Calculated properties

When SnO (space group Pmn21) is calculated with r2SCAN+D3(BJ), the volume of the unit cell (Z = 2) is 76.80 Å³. We ran optB88-vdW on perovskite ZnKF3 (space group Pm-3m) and found that its unit-cell volume is 68.00 Å³, its number of formula units Z is 1 and its volume per atom is 13.60 Å³. When Zr6Si (space group P4/nbm) is calculated with DFT (r2SCAN), the unit cell volume (Z = 10) is 1527 Å³. When Al8MoTi3 (space group Imm2) is calculated with MACE-MPA-0 (machine-learned potential), the conventional cell volume is 374.0 Å³ and the number of atoms in the cell is 24. When Mo13O33 (space group P1) is calculated with r2SCAN+U, the unit cell volume is 1236 Å³ and the number of formula units Z is 2. We ran r2SCAN+D3(BJ) on Y3SbTe2 (space group Immm) and found that its cell volume V (Z = 2) is 348.4 Å³ and its volume per atom is 29.03 Å³. When Sc3AlN (space group Pm-3m) is calculated with MACE-MPA-0 (machine-learned potential), the unit cell volume is 85.66 Å³ and the number of formula units Z is 1. We ran r2SCAN+rVV10 on Sc7Te10 (space group P21/m) and found that its conventional cell volume (Z = 2) is 997.2 Å³. We ran PBE+D3(BJ) on cinnabar-type HgSe (space group P3221) and found that its unit cell volume (Z = 3) is 155.6 Å³ and its volume per atom is 25.94 Å³. When CaPd3PtB (space group P6/mmm) is calculated with DFT (r2SCAN), the cell volume V is 192.4 Å³, the number of atoms in the cell is 12 and the volume per atom is 16.03 Å³. When PuSi (space group F-43m) is calculated with HISS (remark: not the ground state), the unit cell volume (8 atoms) is 263.8 Å³. When Zn4Ag5Ta (space group P4/mmm) is calculated with DFT (r2SCAN), the volume of the conventional unit cell is 158.9 Å³ and the number of atoms in the cell is 10. When SnPdCuAg (space group Pmn21) is calculated with PET-MAD-S 1.6 (machine-learned potential), the unit cell volume is 129.7 Å³, the number of formula units Z is 2 and the volume per atom is 16.21 Å³. When MoSiC2 (space group P-4m2) is calculated with DFT (PBEsol), the volume of the unit cell (4 atoms) is 46.37 Å³. We ran PET-OMat-S (machine-learned potential) on Os2Sc (space group P63/mmc) and found that its volume of the unit cell is 202.2 Å³, its number of formula units Z is 4 and its volume per atom is 16.85 Å³. When Ti4Ag3Au5 (space group I4mm) is calculated with MACE-MPA-0 (machine-learned potential) (remark: doubtful: it relaxed to a cell whose proportions differ from the given one's by over 8%), the unit cell volume is 421.4 Å³ and the number of formula units Z is 2.